P42/mnm FeF2(101) on Pnma SnS(100) / r2SCAN+rVV10 / work of separation 0.35 J/m² / shortest distance across 2.78 Å / interface dipole 0.05 eV
BaPt$_{3}$Si (P4mm) / DFT (PBEsol) / energy of formation -0.82 eV/atom